DFT results

Formula & Symmetry & Theory & Result \\
\hline
ThZnPN & R-3m & r²SCAN & principal component of the electric field gradient at the thorium site 14.5 ×10²¹ V/m²; (Vxx − Vyy)/Vzz at the Th site 0.00; magnitude of the Th quadrupole coupling constant 1093 MHz; maximum thorium nuclear quadrupole resonance (NQR) frequency 328 MHz; principal component of the electric field gradient at the zinc site 2.49 ×10²¹ V/m²; (Vxx − Vyy)/Vzz at the Zn site 0.00 \\
K2RuBr6 & C2/m & r²SCAN+rVV10 & principal component of the electric field gradient at the ruthenium site 19.5 ×10²¹ V/m²; (Vxx − Vyy)/Vzz at the Ru site 0.23; magnitude of the Ru quadrupole coupling constant 217 MHz; maximum ruthenium nuclear quadrupole resonance (NQR) frequency 64.3 MHz \\
C13H11FeN2O9 & P-1 & r²SCAN+rVV10 & principal component of the electric field gradient at the iron site -4.48 ×10²¹ V/m²; (Vxx − Vyy)/Vzz at the Fe site 0.52 \\
Li2CeCl6 & P-31c & r²SCAN+rVV10 & principal component of the electric field gradient at the cerium site 7.40 ×10²¹ V/m²; (Vxx − Vyy)/Vzz at the Ce site 0.00; principal component of the electric field gradient at the chlorine site 2.48 ×10²¹ V/m²; (Vxx − Vyy)/Vzz at the Cl site 0.38; magnitude of the Cl quadrupole coupling constant 4.89 MHz; maximum chlorine nuclear quadrupole resonance (NQR) frequency 2.50 MHz \\
Rb2CeAg2S4 & C2/m & r²SCAN+rVV10 & principal component of the electric field gradient at the rubidium site -2.71 ×10²¹ V/m²; (Vxx − Vyy)/Vzz at the Rb site 0.06; magnitude of the Rb quadrupole coupling constant 8.75 MHz; maximum rubidium nuclear quadrupole resonance (NQR) frequency 4.38 MHz; principal component of the electric field gradient at the silver site 1.49 ×10²¹ V/m²; (Vxx − Vyy)/Vzz at the Ag site 0.84 \\
Sc6Mg2CS & Fm-3m & r²SCAN & principal component of the electric field gradient at the scandium site -6.30 ×10²¹ V/m²; (Vxx − Vyy)/Vzz at the Sc site 0.00; magnitude of the Sc quadrupole coupling constant 33.5 MHz; maximum scandium nuclear quadrupole resonance (NQR) frequency 7.18 MHz; principal component of the electric field gradient at the magnesium site 0.00 ×10²¹ V/m²; principal component of the electric field gradient at the carbon site 0.00 ×10²¹ V/m² \\
Rb2MoOBr5 & I4mm & r²SCAN+U+rVV10 & principal component of the electric field gradient at the rubidium site 2.24 ×10²¹ V/m²; (Vxx − Vyy)/Vzz at the Rb site 0.35; magnitude of the Rb quadrupole coupling constant 7.23 MHz; maximum rubidium nuclear quadrupole resonance (NQR) frequency 3.69 MHz; principal component of the electric field gradient at the molybdenum site -3.64 ×10²¹ V/m²; (Vxx − Vyy)/Vzz at the Mo site 0.00 \\
Sr3Pd4Zn2 & C2/m & r²SCAN & principal component of the electric field gradient at the zinc site 3.38 ×10²¹ V/m²; (Vxx − Vyy)/Vzz at the Zn site 0.21; magnitude of the Zn quadrupole coupling constant 9.97 MHz; maximum zinc nuclear quadrupole resonance (NQR) frequency 2.97 MHz \\
LaRhPdIn & P-3m1 & r²SCAN & principal component of the electric field gradient at the palladium site 3.69 ×10²¹ V/m²; (Vxx − Vyy)/Vzz at the Pd site 0.00; magnitude of the Pd quadrupole coupling constant 58.8 MHz; maximum palladium nuclear quadrupole resonance (NQR) frequency 17.7 MHz \\
Cs4WF10 & I4 & r²SCAN & principal component of the electric field gradient at the cesium site 8.29 ×10²¹ V/m²; (Vxx − Vyy)/Vzz at the Cs site 0.65; magnitude of the Cs quadrupole coupling constant 0.687 MHz; maximum cesium nuclear quadrupole resonance (NQR) frequency 0.141 MHz; principal component of the electric field gradient at the tungsten site 22.3 ×10²¹ V/m²; (Vxx − Vyy)/Vzz at the W site 0.00 \\
SrHgNpBr6 & P312 & r²SCAN+rVV10 & principal component of the electric field gradient at the strontium site 1.55 ×10²¹ V/m²; (Vxx − Vyy)/Vzz at the Sr site 0.00; magnitude of the Sr quadrupole coupling constant 11.4 MHz; maximum strontium nuclear quadrupole resonance (NQR) frequency 1.91 MHz; principal component of the electric field gradient at the bromine site 9.35 ×10²¹ V/m²; (Vxx − Vyy)/Vzz at the Br site 0.75 \\
Y2HfZn6 & P6/mmm & r²SCAN & principal component of the electric field gradient at the zinc site 6.89 ×10²¹ V/m²; (Vxx − Vyy)/Vzz at the Zn site 0.03; magnitude of the Zn quadrupole coupling constant 20.3 MHz; maximum zinc nuclear quadrupole resonance (NQR) frequency 6.10 MHz \\